{"compound": "NiAuP3", "space_group": "C2/m, no. 12", "method": "DFT-PBE", "total magnetic moment per formula unit [μB]": 0.00}
{"compound": "NdPd2As2", "space_group": "I4/mmm, no. 139", "method": "revTPSS", "remark": "other calculations of this phase find no net moment", "total magnetic moment [μB per formula unit]": 3.28}
{"compound": "Mn2YNbO6", "space_group": "Cc", "method": "TPSS", "remark": "another spin order may be lower", "net magnetic moment [μB/formula unit]": 10.0}
{"compound": "CaBe(OH)4", "space_group": "I222, no. 23", "method": "hybrid DFT (HSE06)", "magnetic moment [μB per formula unit]": 0.00}
{"compound": "Ta2Cr3Fe", "space_group": "R-3m, no. 166", "method": "AM05", "total spin moment [μB per formula unit]": 1.99}
{"compound": "Mn2NiAl3", "space_group": "P4/mmm, no. 123", "method": "HISS", "remark": "other calculations of this phase find no net moment", "net moment m per formula unit [Bohr magnetons]": 6.86}
{"compound": "Mn8N", "space_group": "Fm-3m", "method": "LDA (VWN)", "remark": "doubtful: the result may owe much to the strain of another method's geometry; another spin order may be lower", "total magnetic moment [μB per formula unit]": 23.04}
{"compound": "VP2O6", "space_group": "C2/c, no. 15", "method": "DFT (r2SCAN)", "net moment m per formula unit [Bohr magnetons]": 0.00}
{"compound": "TmPdZn", "space_group": "P-62m, no. 189", "method": "DFT-PBE", "remark": "4f moments left out", "net moment m per formula unit [Bohr magnetons]": 0.00}
{"compound": "Sb2RuFeO6", "space_group": "Cm, no. 8", "method": "DFT-PBEsol", "remark": "another spin order may be lower", "total spin moment [μB/formula unit]": 4.51}
{"compound": "PdGa2Br8", "space_group": "C2/m, no. 12", "method": "r2SCAN+rVV10", "magnetic moment per formula unit [μB]": 0.00}
{"compound": "CoNi2Cu5", "space_group": "C2/m, no. 12", "method": "MGGAC", "remark": "another spin order may be lower", "magnetic moment [μB per formula unit]": 2.50}